Computed values

HSE06 hybrid DFT gives trigonal Sc2CH2 in P-3m1 a cell volume V (5 atoms) of 53.69 Å³ and a volume per atom of 10.74 Å³. DFT (PBEsol) gives triclinic V2CuO6 in P-1 (remark: doubtful: the cell's symmetry or starting geometry may have kept it from a lower structure) a cell volume V (9 atoms) of 113.4 Å³. r2SCAN meta-GGA predicts that B-Ta2O5 in C2/c has a cell volume V of 335.3 Å³ and a number of atoms in the cell of 28. r2SCAN meta-GGA gives rhombohedral HfMn3SrN5 in R3m a cell volume V (hexagonal axes, 30 atoms) of 371.7 Å³. DFT (PBEsol) gives rhombohedral GaN in R3m a cell volume V (hexagonal axes) of 340.8 Å³ and a number of atoms in the cell of 30. r2SCAN meta-GGA predicts that rhombohedral TiFeBa2O6 in R-3m has a cell volume V (hexagonal axes, Z = 6) of 801.6 Å³. PET-OMat-S (machine-learned potential) gives monoclinic In2AlCu3Pt6 in C2/m a cell volume V of 366.6 Å³, a number of formula units Z of 2 and a volume per atom of 15.27 Å³. r2SCAN+rVV10 predicts that trigonal Bi2PdMg in P3m1 has a cell volume V (16 atoms) of 402.4 Å³.